1. Ti4VC4 (titanium vanadium carbide) [I4/m], at the lattice parameters of Ti4HfC4: DFT-r2SCAN density of states within about 0.2 eV of the Fermi level 0.528 states/eV per atom
2. Zr2Si [I4/mcm], +2.4% uniaxial strain along [110]: DFT-r2SCAN density of states within about 0.2 eV of the Fermi level 0.449 states/eV per atom, energy relative to the unstrained cell 6.888 meV/atom, uniaxial stress, positive in tension 4.786 GPa
3. Fe-Ir-Ni compound Fe2Ir5Ni2, (001)-oriented film, with a thickness of about 11 Å, orientation given in the ordered crystal's own axes: DFT-PBEsol (remark: not the ground state) density of states within about 0.2 eV of the Fermi level 1.226 states/eV per atom, spin polarisation near the Fermi level -0.32 %, largest spin moment on one atom 2.870 μB
4. LaCoZn3 [Pm-3m], at 10 GPa: optB88-vdW+SOC density of states within about 0.2 eV of the Fermi level 0.758 states/eV per atom, largest spin moment on one atom 0.001 μB
5. La-Pd-Cu-Sn compound LaPdCuSn2 [P4/nmm], (100) surface, film 6.7 angstroms in thickness: DFT-r2SCAN density of states within about 0.2 eV of the Fermi level 0.743 states/eV per atom
6. In-Mo-Ir compound InMoIr2 [P4/mmm]: WC+SOC density of states within about 0.2 eV of the Fermi level 0.505 states/eV per atom, mean Fermi velocity 5.865 10⁵ m/s
7. Ti-Ta-Ru-Ga compound TiTaRu2Ga4 [P4mm]: r2SCAN-L density of states within about 0.2 eV of the Fermi level 0.694 states/eV per atom
8. Ir-Rh-Pt compound IrRh2Pt [P4/mmm], (110) surface, film 7.6 angstroms in thickness: DFT-HSE06 density of states within about 0.2 eV of the Fermi level 1.035 states/eV per atom
9. Mg-Hf-Ni-Al compound MgHf2Ni4Al [P-3m1], (10-10) surface, film 7.1 angstroms in thickness: DFT (LDA) density of states within about 0.2 eV of the Fermi level 0.625 states/eV per atom
10. Rh-Ni-Zn compound Rh4NiZn, (100)-oriented film, thickness ≈ 13 Å, indices referred to the ordered cell, Pt substituted for the outermost Ni: HSE12s density of states within about 0.2 eV of the Fermi level 0.694 states/eV per atom
11. CoPtNiSi3 [R3m], (11-20) surface, 7.4 Å film: DFT-r2SCAN (remark: doubtful: the cells may differ in a second way, such as a distortion that only some of them made, so their differences needn't come from the stated change) density of states within about 0.2 eV of the Fermi level 0.499 states/eV per atom
12. MnRu2As [Fm-3m], (110) surface, 6.3 Å film: DFT (LDA) density of states within about 0.2 eV of the Fermi level 0.748 states/eV per atom, spin polarisation near the Fermi level 22.35 %, largest spin moment on one atom 3.280 μB